Simulation summary

According to r²SCAN, orthorhombic BaO7SrTa2 in Immm, No. 71 has a thermal pressure coefficient along the a axis at room temperature of 3.3 MPa/K, a b-axis thermal pressure coefficient at room temperature of 3.5 MPa/K and a compressive thermal stress along c per unit temperature rise in a fixed cell at room temperature of 3.1 MPa/K.